{"compound": "antifluorite Ir2P", "method": "optB86b-vdW", "volume of the conventional unit cell (Z = 4) [Å³]": 173.6}
{"compound": "alpha-B6O", "method": "AM05", "volume of the unit cell (hexagonal axes, 42 atoms) [Å³]": 305.8, "volume per atom [Å³]": 7.280}
{"compound": "cubic Hf6In2N", "space_group": "Fm-3m, No. 225", "method": "DFT (LDA)", "cell volume [Å³]": 665.4, "number of atoms in the cell": 36}
{"compound": "tetragonal Cd2SeS", "space_group": "P-4m2, No. 115", "method": "PBE+D3", "cell volume [Å³]": 108.2, "number of formula units Z": 1}
{"compound": "Cs4Rb3Ni2F11", "space_group": "I4mm", "method": "r²SCAN+U", "cell volume (40 atoms) [Å³]": 796.0}
{"compound": "FeZnPb2O6", "space_group": "R3", "method": "DFT-PBEsol", "volume of the conventional unit cell (hexagonal axes, Z = 3) [Å³]": 371.8, "volume per atom [Å³]": 12.39}
{"compound": "triclinic TiBr3", "space_group": "P-1, No. 2", "method": "r²SCAN+rVV10", "unit-cell volume (Z = 2) [Å³]": 224.4, "volume per atom [Å³]": 28.05}
{"compound": "tetragonal Hf2Co", "space_group": "I4/mcm, No. 140", "method": "DFT (r2SCAN)", "remark": "doubtful", "unit cell volume (12 atoms) [Å³]": 213.4}
{"compound": "monoclinic W4Mo", "space_group": "C2/m, No. 12", "method": "EAM (force field)", "unit cell volume [Å³]": 158.7, "number of formula units Z": 2}
{"compound": "monoclinic SnV3O9", "space_group": "Cc, No. 9", "method": "r²SCAN+U", "unit cell volume [Å³]": 684.8, "number of formula units Z": 4, "volume per atom [Å³]": 13.17}
{"compound": "monoclinic Ag5ZnAl6", "space_group": "C2/m, No. 12", "method": "DFT (r2SCAN)", "unit-cell volume [Å³]": 390.5, "number of formula units Z": 2}
{"compound": "orthorhombic BeAlAsTe", "space_group": "Pmn21, No. 31", "method": "r²SCAN+rVV10", "volume of the unit cell [Å³]": 180.7, "number of atoms in the cell": 8}
{"compound": "tetragonal Ti5Au4", "space_group": "I4/mmm, No. 139", "method": "DFT (r2SCAN)", "cell volume V [Å³]": 306.5, "number of atoms in the cell": 18, "volume per atom [Å³]": 17.03}
{"compound": "LiNiO6I", "space_group": "P312", "method": "DFT-PBE", "conventional cell volume [Å³]": 103.2, "number of formula units Z": 1}
{"compound": "tetragonal Si2GeC", "space_group": "P-4m2, No. 115", "method": "LAK", "unit cell volume [Å³]": 62.24, "number of formula units Z": 1}
{"compound": "SiGe", "space_group": "P-6m2", "method": "DFT (LDA)", "unit cell volume (4 atoms) [Å³]": 82.33, "volume per atom [Å³]": 20.58}
{"compound": "YCu3Sb3", "space_group": "P4/nmm", "method": "r²SCAN+rVV10", "unit-cell volume [Å³]": 284.9, "number of formula units Z": 2}
{"compound": "trigonal Ta4NbMoC3", "space_group": "P3m1, No. 156", "method": "DFT (LDA)", "volume of the conventional unit cell [Å³]": 119.5, "number of atoms in the cell": 9}
{"compound": "rhombohedral BiFeO3", "method": "PBE+U", "cell volume (hexagonal axes) [Å³]": 388.8, "number of atoms in the cell": 30}
{"compound": "cubic RbRu2O6", "space_group": "Fd-3m, No. 227", "method": "PET-OMat-S (machine-learned potential)", "cell volume (72 atoms) [Å³]": 1049}
{"compound": "LaNi4Ag", "space_group": "F-43m", "method": "DFT-PBEsol", "remark": "doubtful", "conventional cell volume [Å³]": 344.6, "number of atoms in the cell": 24}
{"compound": "trigonal InGaP2", "space_group": "P3m1, No. 156", "method": "DFT-PBEsol", "unit cell volume [Å³]": 90.78, "number of formula units Z": 1}
{"compound": "triclinic BaCu2GeS3Se", "space_group": "P1, No. 1", "method": "r²SCAN+D3(BJ)", "volume of the unit cell [Å³]": 179.9, "number of atoms in the cell": 8}
{"compound": "tetragonal Rh3Ga", "space_group": "I4/mmm, No. 139", "method": "PET-OMat-S (machine-learned potential)", "cell volume [Å³]": 113.1, "number of atoms in the cell": 8}
{"compound": "orthorhombic TaMoIr3Co3", "space_group": "Amm2, No. 38", "method": "DFT-PBEsol", "cell volume V [Å³]": 209.2, "number of formula units Z": 2}
{"compound": "BiF4", "space_group": "I4/mmm", "method": "r²SCAN+rVV10", "unit cell volume [Å³]": 300.0, "number of atoms in the cell": 20}
{"compound": "hexagonal CsNi3Se4", "space_group": "P6/mmm, No. 191", "method": "DFT (r2SCAN)", "cell volume [Å³]": 209.6, "number of atoms in the cell": 8}
{"compound": "orthorhombic K2CuAgHf2Se6", "space_group": "Amm2, No. 38", "method": "SevenNet-0 (machine-learned potential)", "unit cell volume [Å³]": 608.4, "number of formula units Z": 2}
{"compound": "rhombohedral CuZn2ScS4", "space_group": "R3m, No. 160", "method": "DFT (r2SCAN)", "unit-cell volume (hexagonal axes) [Å³]": 462.0, "number of atoms in the cell": 24, "volume per atom [Å³]": 19.25}
{"compound": "Zr2Cu4ZnAl", "space_group": "P-3m1", "method": "hybrid DFT (HSE06)", "conventional cell volume [Å³]": 123.2, "number of formula units Z": 1}
{"compound": "cubic Tb6In2C", "space_group": "Fm-3m, No. 225", "method": "DFT (r2SCAN)", "cell volume V [Å³]": 945.4, "number of atoms in the cell": 36}
{"compound": "BaFe2O6", "space_group": "P-31m", "method": "LAK", "remark": "not the ground state", "unit cell volume [Å³]": 123.9, "number of atoms in the cell": 9, "volume per atom [Å³]": 13.76}